DFT results

r2SCAN gives a (110) slab of AlCrGe (Fdd2) a work function φ of 4.43 eV. r2SCAN gives a (001) slab of Au2Nb (I4/mmm) (18.1 Å thick) a work function φ of 4.37 eV. rMS-RPBEl predicts that a (001) film of TiCoGa2 (about 9 Å thick (on the ordered crystal's own axes), with Al for the outermost Ga) has a work function φ of 3.90 eV. r2SCAN predicts that a (100) slab of Al6RhLa (P4/mmm) (terminated by 4 Al over LaRhAl2) has a work function φ of 4.59 eV. vdW-DF2 gives a (110) slab of TiNaCs2Cl6 (Fm-3m) (14.6 Å thick) a work function φ of 4.47 eV. r2SCAN predicts that a (100) slab of half-Heusler BiNiSc (terminated by ScBi over Ni) has a work function φ of 3.38 eV. r2SCAN gives a (10-11) slab of RhCaSr3O6 (R-3c) (terminated by O over SrCa) a work function φ of 2.94 eV. HSE06 gives a (0001) slab of Al2Ga4Ag2Mg3 (P-3m1) (12.2 Å thick) a work function φ of 4.13 eV. r2SCAN predicts that a (310) slab of Ga3Ta2Zr3C (Cmcm) has a work function φ of 4.67 eV. r2SCAN predicts that a (111) slab of RuMn (Pm-3m) (terminated by Mn over Ru) has a work function φ of 3.91 eV. r2SCAN gives the (201) surface of Nb6NiAl (Pm-3) a work function φ of 4.08 eV. optB88-vdW predicts that a (100) slab of RhIr2Fe (I-4m2) (7.5 Å thick) has a work function φ of 4.99 eV. PBEsol predicts that the (101) surface of Hf2Si (I4/mcm) has a work function φ of 3.53 eV. PBEsol gives a (11-20) slab of NiPdCo2 (P-6m2) (6.4 Å thick) a work function φ of 4.62 eV. r2SCAN predicts that a (0001) slab of Sn3Hf5 (P63/mcm) has a work function φ of 3.42 eV. r2SCAN gives the (001) surface of CeRhSi3 (I4mm) (ending in Ce over Si) a work function φ of 2.53 eV.